| Crystal | Space group | Functional | Result |
|---|---|---|---|
| La3Ir2Ge4 | C2/m | r²SCAN | La 5d PDOS at EF (states/eV/La atom) 0.60; La 4f PDOS at EF (states/eV/La atom) 0.083; Ir 5d PDOS at EF (states/eV/Ir atom) 0.50; Ge 4s PDOS at EF (states/eV/Ge atom) 0.029; Ge 4p PDOS at EF (states/eV/Ge atom) 0.41 |
| Ba₂Au₃ZnBi₄ | P4̄m2 | r2SCAN+rVV10 | Ba 5d PDOS at EF (states/eV/Ba atom) 0.14; Au 5d PDOS at EF (states/eV/Au atom) 0.074; Zn 3d PDOS at EF (states/eV/Zn atom) 0.005; Bi 6s PDOS at EF (states/eV/Bi atom) 0.016; Bi 6p PDOS at EF (states/eV/Bi atom) 0.32 |
| MoRhPd₂ | P4mm | r²SCAN | Mo 4d PDOS at EF (states/eV/Mo atom) 0.94; Rh 4d PDOS at EF (states/eV/Rh atom) 0.86; Pd 4d PDOS at EF (states/eV/Pd atom) 0.53 |
| Sc4InS2 | Cmcm | r²SCAN | Sc 3d PDOS at EF (states/eV/Sc atom) 0.97; In 5s PDOS at EF (states/eV/In atom) 0.009; In 5p PDOS at EF (states/eV/In atom) 0.22; S 3p PDOS at EF (states/eV/S atom) 0.043 |
| Cu₄Au₃Zn | Immm | r²SCAN | Cu 3d PDOS at EF (states/eV/Cu atom) 0.11; Au 5d PDOS at EF (states/eV/Au atom) 0.071; Zn 3d PDOS at EF (states/eV/Zn atom) 0.006 |
| CaCoGe₃ | Cmmm | r²SCAN | Ca 3d PDOS at EF (states/eV/Ca atom) 0.29; Co 3d PDOS at EF (states/eV/Co atom) 1.07; Ge 4s PDOS at EF (states/eV/Ge atom) 0.038; Ge 4p PDOS at EF (states/eV/Ge atom) 0.28 |
| HfZrIrPd | F4̄3m | r²SCAN | Hf 5d PDOS at EF (states/eV/Hf atom) 0.77; Zr 4d PDOS at EF (states/eV/Zr atom) 0.96; Ir 5d PDOS at EF (states/eV/Ir atom) 0.54; Pd 4d PDOS at EF (states/eV/Pd atom) 0.30 |
| HoAsS | Pnma | r²SCAN | Ho 5d PDOS at EF (states/eV/Ho atom) 0.003; As 4s PDOS at EF (states/eV/As atom) 0.002; As 4p PDOS at EF (states/eV/As atom) 0.016; S 3p PDOS at EF (states/eV/S atom) 0.001 |
| Y₂FeNiC | P4/mmm | r²SCAN | Y 4d PDOS at EF (states/eV/Y atom) 0.51; Fe 3d PDOS at EF (states/eV/Fe atom) 0.48; Ni 3d PDOS at EF (states/eV/Ni atom) 0.57; C 2p PDOS at EF (states/eV/C atom) 0.20 |
| SmPdPb | P6̄2m | r²SCAN | Sm 5d PDOS at EF (states/eV/Sm atom) 0.50; Pd 4d PDOS at EF (states/eV/Pd atom) 0.14; Pb 6s PDOS at EF (states/eV/Pb atom) 0.032; Pb 6p PDOS at EF (states/eV/Pb atom) 0.33 |
| ScMg₃Rh₄ | R3̄m | r²SCAN | Sc 3d PDOS at EF (states/eV/Sc atom) 0.23; Rh 4d PDOS at EF (states/eV/Rh atom) 0.50 |
| CoFeS₃ | Cmc2₁ | r²SCAN | Co 3d PDOS at EF (states/eV/Co atom) 0.62; Fe 3d PDOS at EF (states/eV/Fe atom) 0.23; S 3p PDOS at EF (states/eV/S atom) 0.11 |
| BaSrNbO₄ | I4mm | r²SCAN | Ba 5d PDOS at EF (states/eV/Ba atom) 0.081; Sr 4d PDOS at EF (states/eV/Sr atom) 0.070; Nb 4d PDOS at EF (states/eV/Nb atom) 1.25; O 2p PDOS at EF (states/eV/O atom) 0.070 |
| MnIr₂Te₆ | C2/m | r²SCAN | Mn 3d PDOS at EF (states/eV/Mn atom) 0.43; Ir 5d PDOS at EF (states/eV/Ir atom) 0.35; Te 5s PDOS at EF (states/eV/Te atom) 0.026; Te 5p PDOS at EF (states/eV/Te atom) 0.33 |
| Pd₈Sn₂Bi | C2/m | r²SCAN | Pd 4d PDOS at EF (states/eV/Pd atom) 0.29; Sn 5s PDOS at EF (states/eV/Sn atom) 0.12; Sn 5p PDOS at EF (states/eV/Sn atom) 0.36; Bi 6s PDOS at EF (states/eV/Bi atom) 0.080; Bi 6p PDOS at EF (states/eV/Bi atom) 0.51 |
| Zr₃PdPt₂ZnAl₂ | Amm2 | r²SCAN | Zr 4d PDOS at EF (states/eV/Zr atom) 0.84; Pd 4d PDOS at EF (states/eV/Pd atom) 0.13; Pt 5d PDOS at EF (states/eV/Pt atom) 0.20; Zn 3d PDOS at EF (states/eV/Zn atom) 0.009; Al 3p PDOS at EF (states/eV/Al atom) 0.39 |
| MnCu₂Au₂ | C2/m | r²SCAN | Mn 3d PDOS at EF (states/eV/Mn atom) 0.32; Cu 3d PDOS at EF (states/eV/Cu atom) 0.080; Au 5d PDOS at EF (states/eV/Au atom) 0.064 |
| BaCaNi₃ | P3m1 | r2SCAN+rVV10 | Ba 5d PDOS at EF (states/eV/Ba atom) 0.47; Ca 3d PDOS at EF (states/eV/Ca atom) 0.23; Ni 3d PDOS at EF (states/eV/Ni atom) 0.63 |
| Y₆Ni₂Cu | Immm | r²SCAN | Y 4d PDOS at EF (states/eV/Y atom) 0.92; Ni 3d PDOS at EF (states/eV/Ni atom) 0.27; Cu 3d PDOS at EF (states/eV/Cu atom) 0.11 |
| Mn₂ZnGe | P4/mmm | r²SCAN | Mn 3d PDOS at EF (states/eV/Mn atom) 0.42; Zn 3d PDOS at EF (states/eV/Zn atom) 0.009; Ge 4s PDOS at EF (states/eV/Ge atom) 0.015; Ge 4p PDOS at EF (states/eV/Ge atom) 0.21 |
| VPt₁₂Al₃ | P4/mmm | r²SCAN | V 3d PDOS at EF (states/eV/V atom) 0.87; Pt 5d PDOS at EF (states/eV/Pt atom) 0.70; Al 3p PDOS at EF (states/eV/Al atom) 0.067 |
| Ti2PdGe2 | C2/m | r²SCAN | Ti 3d PDOS at EF (states/eV/Ti atom) 1.07; Pd 4d PDOS at EF (states/eV/Pd atom) 0.18; Ge 4s PDOS at EF (states/eV/Ge atom) 0.007; Ge 4p PDOS at EF (states/eV/Ge atom) 0.11 |
| La₃Ni₃Bi₄ | I4̄3d | r²SCAN | La 5d PDOS at EF (states/eV/La atom) 0.66; La 4f PDOS at EF (states/eV/La atom) 0.12; Ni 3d PDOS at EF (states/eV/Ni atom) 1.14; Bi 6s PDOS at EF (states/eV/Bi atom) 0.021; Bi 6p PDOS at EF (states/eV/Bi atom) 0.76 |
| Y₅ScAg₆ | Cmmm | r²SCAN | Y 4d PDOS at EF (states/eV/Y atom) 0.84; Sc 3d PDOS at EF (states/eV/Sc atom) 0.94; Ag 4d PDOS at EF (states/eV/Ag atom) 0.060 |
| UMn₄P₂ | P4₂/mnm | r²SCAN | U 6d PDOS at EF (states/eV/U atom) 0.54; U 5f PDOS at EF (states/eV/U atom) 0.59; Mn 3d PDOS at EF (states/eV/Mn atom) 0.77; P 3p PDOS at EF (states/eV/P atom) 0.093 |
| Y₃Mg₃Ir₂Pd | P6̄2m | r²SCAN | Y 4d PDOS at EF (states/eV/Y atom) 0.86; Ir 5d PDOS at EF (states/eV/Ir atom) 0.38; Pd 4d PDOS at EF (states/eV/Pd atom) 0.10 |
| Sc₅Mg₄Co₂ | Pbam | r²SCAN | Sc 3d PDOS at EF (states/eV/Sc atom) 1.03; Co 3d PDOS at EF (states/eV/Co atom) 0.45 |
| ordered Mg₀.₅Zn₁.₅Au | Immm | r²SCAN | Au 5d PDOS at EF (states/eV/Au atom) 0.049; Zn 3d PDOS at EF (states/eV/Zn atom) 0.005 |
| ZrFe₂SiP | I4mm | r²SCAN | Zr 4d PDOS at EF (states/eV/Zr atom) 0.62; Fe 3d PDOS at EF (states/eV/Fe atom) 0.74; Si 3p PDOS at EF (states/eV/Si atom) 0.083; P 3p PDOS at EF (states/eV/P atom) 0.068 |
| Sr₂Pt₃Ga₄Ge | P4̄m2 | r²SCAN | Sr 4d PDOS at EF (states/eV/Sr atom) 0.46; Pt 5d PDOS at EF (states/eV/Pt atom) 0.28; Ga 4s PDOS at EF (states/eV/Ga atom) 0.064; Ga 4p PDOS at EF (states/eV/Ga atom) 0.49; Ge 4s PDOS at EF (states/eV/Ge atom) 0.086; Ge 4p PDOS at EF (states/eV/Ge atom) 0.27 |
| Ca₈Pd₂Zn | Cm | r²SCAN | Ca 3d PDOS at EF (states/eV/Ca atom) 0.59; Pd 4d PDOS at EF (states/eV/Pd atom) 0.072; Zn 3d PDOS at EF (states/eV/Zn atom) 0.004 |
| MgNiIn | Fddd | r²SCAN | Ni 3d PDOS at EF (states/eV/Ni atom) 0.28; In 5s PDOS at EF (states/eV/In atom) 0.036; In 5p PDOS at EF (states/eV/In atom) 0.27 |